r2SCAN meta-GGA gives Ir₄RhFe (space group Pmmm, No. 47) a maximum local moment m_max of 3.04 Bohr magnetons, a μ0M of 0.35 T, a magnitude of the spin polarisation P at the Fermi energy of 4 % and a lowest energy among non-FM spin configurations, referenced to FM of 22 meV per magnetic atom.
When LiAlO2 (R-3m) is measured, the density is 3.4 g/cm³ (α, theoretical density). r2SCAN meta-GGA gives alpha-lithium metaaluminate a volumetric mass density of 3.43 g/cm^3, an energy relative to competing phases of -86 meV/atom and a cohesive energy of the solid of 5.68 eV/atom.
DFT-LDA gives a freestanding sheet of SnSSe (space group P2₁/m, No. 11) (1L) a surface ionisation energy of 6.3 eV.
PET-MAD-S 1.6 (machine-learned potential) gives Si substituting for Ga in YTi2Ga4 (space group I4/mmm) (1 in 16) a substitution energy of -0.1 eV.
r2SCAN meta-GGA gives NiMgSi (space group Pnma, No. 62) a magnetic moment per atom of 0.0 Bohr magnetons per atom.
DFT (PBEsol) gives NaK₅C₆O₁₈ (space group P1, No. 1) (window: 700 1400) a frequency of the most intense Raman mode in the 700–1400 cm⁻¹ range of 780 cm-1, a dS/dΩ of the strongest Raman line within 700–1400 cm⁻¹ of 85.7 10⁻⁹ per cm and steradian, a differential Raman cross-section per unit volume summed over all non-LO lines between 700 and 1400 cm⁻¹ of 340.0 10⁻⁹ per cm and steradian, a peak area of the strongest Raman mode in the 700–1400 cm⁻¹ region normalized to the area of the entire spectrum of 9 % and an ω_max(Γ) without LO-TO splitting of 1730 cm-1.
WC predicts that ZnCdSSe (space group P3m1, No. 156) has a mean atomic volume of 24 Å³ per atom.
r2SCAN meta-GGA gives SrIn2Ga2 (space group I4/mmm) an ω_max(Γ) without LO-TO splitting of 231 cm-1, a min. optical phonon freq. of 37 cm-1 and a vibrational frequency of strontium moving in phase with its own copies of 81 cm-1.